Q: What does r2SCAN+rVV10 give for Sr3PdAs4 [Immm]?
A: The dip position in the reflection spectrum is 480 nm and the R at the reflectance dip is 32 %.

Q: What does r2SCAN+rVV10 shifted to the HSE06 gap give for K3Sm3ThSe8 [R-3m, #166]?
A: The n⊥c (λ = 589 nm) is 2.53 and the refractive index at 589 nm for light polarized along c is 2.29.

Task: estimate the PET-MAD-S 1.6 (machine-learned potential) result for Ta2NbMo3 [C2/m, #12].
Answer: enthalpy of formation -0.09 eV per atom

Task: estimate the r2SCAN+rVV10 result for BaBi2O4 [C2/m] (at 300 K).
Answer: median group velocity of heat-carrying phonons along the direction of highest thermal conductivity 1.7 km/s and median phonon scattering time for heat-carrying modes in the direction of best heat conduction 5.7 ps